{"compound": "AgAcOTe", "space_group": "P4/nmm", "method": "CAM-B3LYP", "volume of the unit cell [Å³]": 195.5, "number of formula units Z": 2, "volume per atom [Å³]": 24.44}
{"compound": "C", "space_group": "C2/m", "method": "vdW-DF2", "volume of the unit cell (12 atoms) [Å³]": 78.63, "volume per atom [Å³]": 6.552}
{"compound": "cubic Cs3Sb", "space_group": "Fm-3m", "method": "DFT (PBE)", "volume of the unit cell [Å³]": 814.1, "number of atoms in the cell": 16}
{"compound": "Cr2GeN", "space_group": "Cmcm", "method": "r2SCAN meta-GGA", "volume of the unit cell [Å³]": 187.7, "number of atoms in the cell": 16, "volume per atom [Å³]": 11.73}
{"compound": "Hf2ZrVO8", "space_group": "P-42m", "method": "DFT (PBEsol)", "volume of the unit cell (12 atoms) [Å³]": 127.3}
{"compound": "CsNaBi", "space_group": "P-1", "method": "r2SCAN+rVV10", "volume of the unit cell [Å³]": 253.4, "number of atoms in the cell": 6}
{"compound": "cubic BP", "method": "DFT (PBE)", "volume of the unit cell (Z = 4) [Å³]": 94.28}
{"compound": "Pb2GeTe3", "space_group": "C2/m", "method": "r2SCAN meta-GGA", "volume of the unit cell (12 atoms) [Å³]": 385.9}
{"compound": "PdRb2H2", "space_group": "I4/mmm", "method": "sX-LDA", "volume of the unit cell (10 atoms) [Å³]": 218.6}
{"compound": "MgCd3Se4", "space_group": "C2/m", "method": "DFT (PBEsol)", "volume of the unit cell [Å³]": 350.4, "number of formula units Z": 2, "volume per atom [Å³]": 21.90}
{"compound": "GdI3O9", "space_group": "P21/c", "method": "DFT (PBEsol)", "volume of the unit cell (Z = 4) [Å³]": 751.3}
{"compound": "Pd2Se3", "space_group": "Pmmn", "method": "vdW-DF3-opt2", "volume of the unit cell (10 atoms) [Å³]": 235.2, "volume per atom [Å³]": 23.52}
{"compound": "La3Ba2S6", "space_group": "C2/m", "method": "r2SCAN+rVV10", "volume of the unit cell [Å³]": 677.6, "number of formula units Z": 2, "volume per atom [Å³]": 30.80}
{"compound": "Lu2NH2", "space_group": "P-3m1", "method": "r2SCAN meta-GGA", "volume of the unit cell [Å³]": 56.75, "number of formula units Z": 1, "volume per atom [Å³]": 11.35}
{"compound": "chalcopyrite CdSiAs2", "method": "r2SCAN meta-GGA", "volume of the unit cell [Å³]": 383.0, "number of formula units Z": 4}
{"compound": "CuGdO3", "space_group": "R-3c", "method": "r2SCAN+U+rVV10", "volume of the unit cell (hexagonal axes) [Å³]": 322.8, "number of atoms in the cell": 30, "volume per atom [Å³]": 10.76}
{"compound": "IrFe2Si", "space_group": "F-43m", "method": "r2SCAN meta-GGA", "volume of the unit cell (16 atoms) [Å³]": 194.7, "volume per atom [Å³]": 12.17}
{"compound": "CoPt4Ni4", "space_group": "I4/mmm", "method": "EAM (force field)", "volume of the unit cell (Z = 2) [Å³]": 223.5}
{"compound": "CuCd2Ti6", "space_group": "Fmmm", "method": "r2SCAN+SOC", "volume of the unit cell [Å³]": 617.3, "number of formula units Z": 4}
{"compound": "MnCaCl4", "space_group": "I41/a", "method": "r2SCAN+U+rVV10", "volume of the unit cell [Å³]": 573.8, "number of formula units Z": 4}
{"compound": "Cr2HgBaO8", "space_group": "R-3", "method": "r2SCAN meta-GGA", "volume of the unit cell (hexagonal axes) [Å³]": 520.2, "number of formula units Z": 3}
{"compound": "Al2MgSe4", "space_group": "I-42m", "method": "DFT (PBEsol)", "volume of the unit cell (Z = 2) [Å³]": 346.1, "volume per atom [Å³]": 24.72}
{"compound": "HgK2Cl4", "space_group": "C2/m", "method": "DFT (PBEsol)", "volume of the unit cell (14 atoms) [Å³]": 399.3}
{"compound": "InB3P3As", "space_group": "P3m1", "method": "SCAN+rVV10", "volume of the unit cell [Å³]": 123.3, "number of atoms in the cell": 8}
{"compound": "MnCoPt4Al2", "space_group": "R-3m", "method": "DFT (PBEsol)", "volume of the unit cell (hexagonal axes) [Å³]": 334.9, "number of formula units Z": 3, "volume per atom [Å³]": 13.95}
{"compound": "Zn2SeTe", "space_group": "P-6m2", "method": "MACE-MPA-0 (machine-learned potential)", "volume of the unit cell (4 atoms) [Å³]": 86.81}
{"compound": "HfCaO3", "space_group": "Pnma", "method": "r2SCAN+rVV10", "volume of the unit cell [Å³]": 229.4, "number of atoms in the cell": 20}
{"compound": "TiAl2I4Br4", "space_group": "C2/m", "method": "r2SCAN+U+rVV10", "volume of the unit cell [Å³]": 767.8, "number of formula units Z": 2}
{"compound": "Ir2CoPdSi8", "space_group": "Cmmm", "method": "DFT-LDA", "volume of the unit cell (Z = 2) [Å³]": 344.9}
{"compound": "CsTeO4", "space_group": "I41/amd", "method": "r2SCAN meta-GGA", "volume of the unit cell (Z = 4) [Å³]": 528.5, "volume per atom [Å³]": 22.02}
{"compound": "Sr2HfZrO6", "space_group": "R3m", "method": "DFT (PBEsol)", "volume of the unit cell (hexagonal axes) [Å³]": 420.1, "number of atoms in the cell": 30}
{"compound": "Ga6AlP6Sb", "space_group": "R3m", "method": "GFN1-xTB (tight binding)", "volume of the unit cell (hexagonal axes, Z = 3) [Å³]": 972.3, "volume per atom [Å³]": 23.15}